Calculated properties

crystal, symmetry, theory, result
BaFePoO₆, C2, r2SCAN+U, width of the fully spin-polarized energy window below the VBM 0.79 eV; opposite-spin conduction band edge above the CBM 0.21 eV
Mn₃CP, Cmcm, DFT-r2SCAN, zz component of the C electric-field-gradient tensor in its principal axis system -1.32 ×10²¹ V/m²; η of the EFG at C 0.70; zz component of the P electric-field-gradient tensor in its principal axis system -0.21 ×10²¹ V/m²; η of the EFG at P 0.11